First-principles data

Within r2SCAN meta-GGA, MoMn2B4 in Immm is found to have a magnitude of the Mn quadrupole coupling constant of 13.9 MHz and a frequency of the uppermost Mn NQR line of 4.14 MHz. Y₂ZnS in #63 was studied in r2SCAN meta-GGA, where its magnitude of the S quadrupole coupling constant equals 4.00 MHz and its frequency of the uppermost S NQR line equals 2.04 MHz.